Cs3Cu2I [P4/mmm]
functional: DFT-r2SCAN
ΔEf: -0.30 eV atom⁻¹